Computed values

1. SmHO [P4/nmm, No. 129], light: 405, lifetime: 1, gap: HSE06, bands: semilocal: a photovoltaic cell's simulation (drift-diffusion, with HSE06's gap and AMSET on r²SCAN's bands) laser power converter efficiency at a wavelength of 405 nm 0.00 %
2. Mn3Cr2Sn(PO4)6 [P1, No. 1]: r²SCAN+U 44 component of the elastic stiffness tensor in Voigt notation 42.6 GPa, 55 component of the elastic stiffness tensor in Voigt notation 43.2 GPa, 66 component of the elastic stiffness tensor in Voigt notation 44.8 GPa, 14 component of the elastic stiffness tensor in Voigt notation -12.5 GPa, 15 component of the elastic stiffness tensor in Voigt notation -10.6 GPa, 16 component of the elastic stiffness tensor in Voigt notation -12.3 GPa
3. TlPuI4 [C2/m, No. 12]: r²SCAN+rVV10 calculated direct gap Eg^dir 0.99 eV, calculated band gap in the presence of spin-orbit coupling 0.83 eV
4. IrSi3 [P6_3mc, No. 186]: HSE06, corrected for spin-orbit coupling formation enthalpy 0.08 eV atom⁻¹
5. LuTlS2(11-20) slab [R-3m, No. 166], 5.8 Å film: CHGNet 0.3.0 (machine-learned potential) surface energy per unit area 0.50 J m⁻²
6. wurtzite GaN [P63mc], interstitial Fe: r²SCAN with HSE06 band edges (3+/2+) defect level above the top of the valence band 0.41 eV, (3+/2+) defect level below the bottom of the conduction band 2.79 eV, (2+/+) defect level above the top of the valence band 1.75 eV, (2+/+) defect level below the bottom of the conduction band 1.45 eV, (+/0) defect level above the top of the valence band 2.95 eV, (+/0) defect level below the bottom of the conduction band 0.25 eV
7. cubic K2LiAlF6 [Fm-3m], holes: r²SCAN + spin-orbit coupling maximum power factor divided by relaxation time at room temperature 32 ×10¹⁰ W/(m K² s), maximum power factor divided by relaxation time at 600 K 40 ×10¹⁰ W/(m K² s), maximum power factor divided by relaxation time at 900 K 40 ×10¹⁰ W/(m K² s)
8. Pt5Ga3 [Cmmm, No. 65]: DFT (r2SCAN) bulk modulus K 212 GPa
9. Nb2CoAu [P4/mmm, No. 123]: DFT (r2SCAN) σ_abs/V for a small spherical nanoparticle in water at λ = 400–700 nm 12 μm²/μm³, σ_abs/V for a small spherical nanoparticle in water at λ = 700–1350 nm 4.1 μm²/μm³
10. Ti7Nb3Ga3Sb3 [P-62m]: DFT (r2SCAN) Ga 4p PDOS per atom integrated over occupied states 2.5, band center ε_4p − EF of occupied Ga states -2.56 eV, Sb 5s PDOS per atom integrated over occupied states 1.4, band center ε_5s − EF of occupied Sb states -10.55 eV, Sb 5p PDOS per atom integrated over occupied states 3.6, band center ε_5p − EF of occupied Sb states -3.93 eV
11. Pt8AgAu [P2/m, No. 10]: SevenNet-l3i5 (machine-learned potential) (remark: without LO-TO splitting) highest-frequency Γ mode without LO–TO splitting 185 1/cm
12. Ta3Si [P42/n], Ta migration by the interstitial mechanism, path: the easiest that leads in all three directions: r²SCAN on a learned potential's paths migration energy for three-dimensional diffusion 1.00 eV
13. MgTl2CdF6 [P4/mmm], at 6 GPa: DFT-PBEsol cell volume per atom 14.3 A^3/atom
14. BaIn2O4 [R-3m, No. 166], +3.6% shear strain between [1-100] and [11-20]: r²SCAN+D3(BJ) E_strained − E_unstrained 1.165 meV atom⁻¹, tangential stress 0.606 GPa
15. EuAl2 [Fd-3m]: DFT (r2SCAN) shear modulus 48.2 GPa, elastic modulus 114 GPa, transverse contraction ratio 0.19, theoretical density 5.26 g/cc, bulk modulus 60.7 GPa, Ranganathan–Ostoja-Starzewski anisotropy index 0.00 [experiment: density = 5.098 g/cm³ (X-ray density)]
16. GeO2 [I-4m2]: DFT (r2SCAN) electron–LO-phonon coupling constant αe 1.98, electron polaron binding energy 137 meV, conduction-band polaron mass 0.75 m0, hole Fröhlich coupling constant 6.60, average ħω_LO 67 meV